Simulation summary

ZrCuSiAs-type MnLaAsO, (102) surface plane, terminated by MnO over As, from the bulk band edges by HSE06 -> surface EA 2.41 eV
rhombohedral PdIr2Co in R-3m, #166 by r2SCAN -> ρλ product along the least favorable axis 11.5 ×10⁻¹⁶ Ω m²
film of tetragonal AuI (001) on orthorhombic MgB4 (001) by r2SCAN+rVV10 -> ideal work of separation (W_sep) 0.718 J/m², minimum interfacial distance 2.33 Å, dipole potential step across the interface 0.807 eV
trigonal Cu2NpLiP2 in P-3m1, #164 by r2SCAN -> atomic volume 15.3 Å³/atom
trigonal bismuth triiodide in P-31m, #162, at 300 K by r2SCAN+rVV10 -> lattice thermal conductivity κL of an individual 100 nm crystallite along the a axis 0.50 W/m-K, intragrain lattice thermal conductivity along b for a grain size of 100 nm 0.50 W/m-K, c-axis κph within one 100 nm crystallite 0.37 W/m-K
monoclinic germanium phosphide in C2/m, #12, point defect O_{P}, site 4i at 0.34 0 0.32, in the growth that favours it most by r2SCAN+rVV10 with HSE06 band edges (remark: further charges may be stable) -> defect formation enthalpy with the Fermi energy at midgap 1.94 eV
monoclinic Al4Sc2Ba6O15 in P2/c, #13, point defect H_{i} by r2SCAN with HSE06 band edges (remark: further charges may be stable) -> (+/−) CTL above the VBM 3.36 eV, (+/−) CTL below the CBM 2.01 eV
amorphous Mg49Si43La8 oxynitride with 8% N by r2SCAN (remark: a learned potential made the glass) -> ΔE_form -2.844 eV per atom
Zr0.125Ti0.875O2 in Pbca, #61, randomly substituted solid solution by HSE06 -> calculated energy gap 3.99 eV
tetragonal ZnCa4O5 in I4, #79, CB electrons by HSE06+SOC -> S at carrier concentration 1e+18 cm⁻³ and T = 900 K -526 μV/K, S at carrier concentration 1e+19 cm⁻³ and T = 900 K -330 μV/K, S at carrier concentration 1e+20 cm⁻³ and T = 900 K -150 μV/K
hexagonal In6Fe5NiO18 in P-62m, #189 by r2SCAN+U+rVV10 -> atomic volume 11.6 Å³/atom
orthorhombic W2UAg2O10 in Pnma, #62 by r2SCAN -> electron DOS mass mde 13 mₑ, effective density of states in the conduction band at 300 K 1.1e+21 per cm³, E_CB2 − E_CB1 0.00 eV, effective mass of holes 3.2 mₑ, mdh* 5.2 mₑ, effective DOS Nv (T = 300 K) 3e+20 per cm³
amorphous In0.64Zn0.21Sn0.15O1.47 by r2SCAN with HSE06's shift (remark: a learned potential made the glass) -> n (λ = 633 nm) 2.129
Mg2CdZnS4 in I-42m by HSE06 -> calculated minimum direct energy gap 3.46 eV, calculated electronic band gap Eg with SOC included 3.44 eV
trigonal ordered InAs0.25Sb0.75 in P3m1, #156 by PBEsol -> E_f -0.08 eV per atom
trigonal GeSbTe in P3m1, #156, temperature: 900, bands: hse06, carriers: electrons, doping: 19 by AMSET without the carriers' screening of phonons (r2SCAN's bands fitted to HSE06's, with spin-orbit coupling) -> relative contribution of polar optical phonons to electron scattering in the pure crystal at 900 K 61 %, polar optical phonon scattering rate of electrons in the pure crystal at 900 K 27.4 per ps, n-type electrical conductivity from AMSET at a carrier density of 10¹⁹ cm⁻³ and T = 900 K 1299 S/cm, n-type Seebeck coefficient S (10¹⁹ cm⁻³, 900 K, AMSET) -118 μV/K